Computed values

orthorhombic Li2HgOBr2 (Cmc21)
functional: r2SCAN+rVV10
hydrostatic piezoelectric charge coefficient: 5.8 pC/N
minimum principal piezoelectric strain coefficient for a field along the polar axis: -11.5 pC/N
maximum shear piezoelectric coefficient: 20.7 pC/N
largest squared coupling factor of the thickness-shear mode: 6.2 %

monoclinic RbSbP2S6 (P21)
functional: r2SCAN+rVV10
hydrostatic piezoelectric charge coefficient: 15.6 pC/N
minimum principal piezoelectric strain coefficient for a field along the polar axis: -31.1 pC/N
maximum shear piezoelectric coefficient: 66.8 pC/N
largest squared coupling factor of the thickness-shear mode: 4.6 %

BaSnGe3O9 (P-6c2)
functional: DFT-r2SCAN
hydrostatic piezoelectric charge coefficient: 0.0 pC/N
maximum shear piezoelectric coefficient: 1.1 pC/N
largest squared coupling factor of the thickness-shear mode: 0.1 %